Computed values

calcium gadolinium oxoborate (Ca4GdO(BO3)3) [Cm]; HSEsol; unit-cell volume (36 atoms) 440.3 Å³
gadolinium copper oxide (Gd2CuO4) [I4/mmm]; DFT-r2SCAN; volume of the conventional unit cell (Z = 2) 178.5 Å³